Calculations on chalcopyrite silver indium telluride with r²SCAN+D3 yield a volume of the unit cell (Z = 4) of 535.5 Å³.
With r²SCAN+rVV10, we obtain for RbK5As2 (space group P3m1) a unit cell volume (8 atoms) of 297.6 Å³.
With PET-OMat-S (machine-learned potential), we obtain for Cu2NF (space group P-4m2) a unit cell volume (Z = 1) of 47.64 Å³.
Calculations on LaO$_6$STi (space group No. 149) with PBE yield a cell volume (9 atoms) of 112.2 Å³ and a volume per atom of 12.47 Å³.
With r²SCAN+rVV10, we obtain for AgBiCa$_2$Te$_4$ (space group No. 65) a volume of the conventional unit cell of 490.9 Å³ and a number of formula units Z of 2.
Calculations on tetragonal PWO with HSE06+D3 yield a conventional cell volume of 353.3 Å³, a number of atoms in the cell of 24 and a volume per atom of 14.72 Å³.
Calculations on GeSc$_4$Te$_7$ (space group No. 164) with LDA yield a unit-cell volume of 331.2 Å³, a number of formula units Z of 1 and a volume per atom of 27.60 Å³.
With LAK, we obtain for AlCuSe$_4$Sn (space group No. 82) a unit cell volume of 369.6 Å³ and a number of atoms in the cell of 14.
With WC, we obtain for LiTaTe2 (space group P63/mmc) a unit-cell volume of 179.8 Å³, a number of atoms in the cell of 8 and a volume per atom of 22.47 Å³.
With PBE+U, we obtain for AlF$_5$Mn (space group No. 63) a volume of the unit cell (28 atoms) of 353.4 Å³.
Calculations on NiRu (space group No. 59) with r2SCAN yield a cell volume of 48.48 Å³, a number of atoms in the cell of 4 and a volume per atom of 12.12 Å³.
Calculations on As$_2$Ga$_4$GeSe (space group No. 121) with MACE-MPA-0+D3(BJ) (machine-learned potential) yield a unit cell volume of 371.1 Å³ and a number of atoms in the cell of 16.
Calculations on B$_3$Ca$_3$LaO$_9$ (space group No. 38) with PBEsol yield a volume of the unit cell of 402.2 Å³ and a number of formula units Z of 2.
Calculations on phosphoric acid (space group No. 14) with PBEsol yield a unit cell volume (32 atoms) of 335.7 Å³ and a volume per atom of 10.49 Å³.
With MACE-MPA-0 (machine-learned potential), we obtain for NbVC (space group P3m1) a volume of the conventional unit cell of 37.76 Å³, a number of atoms in the cell of 3 and a volume per atom of 12.59 Å³.
Calculations on Sr2HfSnO6 (space group P4/mbm) with PBEsol yield a unit-cell volume (Z = 2) of 267.0 Å³.
Calculations on Al$_2$BiFO$_5$Pb (space group No. 84) with r2SCAN yield a unit-cell volume of 520.0 Å³ and a number of formula units Z of 4.
With mBEEF, we obtain for Mo3Cu (space group Pm-3n) a cell volume V of 114.7 Å³ and a number of atoms in the cell of 8.
With r2SCAN, we obtain for Pd$_3$Rb$_2$Sb (space group No. 166) a volume of the conventional unit cell (hexagonal axes) of 415.3 Å³ and a number of atoms in the cell of 18.
Calculations on PbPt$_2$Si$_2$ (space group No. 194) with BEEF-vdW yield a unit-cell volume (10 atoms) of 199.4 Å³ and a volume per atom of 19.94 Å³.
With r2SCAN, we obtain for AlGa$_2$Hf$_3$Ir$_2$Ni (space group No. 38) a conventional cell volume of 293.2 Å³ and a number of formula units Z of 2.
With r²SCAN+rVV10, we obtain for GaO$_6$Sb$_3$ (space group No. 14) a unit cell volume (40 atoms) of 611.6 Å³.
With MACE-MPA-0 (machine-learned potential), we obtain for Mg$_3$O$_4$Zn (space group No. 187) a cell volume V of 91.13 Å³ and a number of formula units Z of 1.
Calculations on Ba$_2$HfO$_6$Zr (space group No. 123) with SevenNet-0 (machine-learned potential) yield a unit cell volume of 151.2 Å³ and a number of formula units Z of 1.
With r2SCAN, we obtain for vacancy-ordered double perovskite cesium hexachlorotellurate a unit-cell volume (36 atoms) of 1173 Å³.
Calculations on Se$_8$Sn$_3$Zr (space group No. 164) with PBE+D3(BJ) yield a conventional cell volume (Z = 1) of 302.8 Å³.
With r2SCAN, we obtain for O$_2$RbTm (space group No. 166) a cell volume V (hexagonal axes, 12 atoms) of 196.6 Å³.
Calculations on In2AlGaSe4 (space group P1) with HSE06 yield a unit cell volume of 228.9 Å³, a number of formula units Z of 1 and a volume per atom of 28.62 Å³.
Calculations on Au$_2$Ge$_2$La (space group No. 139) with HSE06 yield a unit cell volume (Z = 2) of 208.4 Å³.
Calculations on Ga$_2$Y (space group No. 191) with LAK yield a unit cell volume of 64.58 Å³, a number of formula units Z of 1 and a volume per atom of 21.53 Å³.
With MACE-MPA-0 (machine-learned potential), we obtain for Bi$_2$Br$_3$LaO$_6$Sn$_3$ (space group No. 8) a conventional cell volume of 625.7 Å³ and a number of atoms in the cell of 30.
With MACE-MPA-0 (machine-learned potential), we obtain for Sr2Ni2Si5Ge (space group Amm2) a unit cell volume of 355.6 Å³, a number of atoms in the cell of 20 and a volume per atom of 17.78 Å³.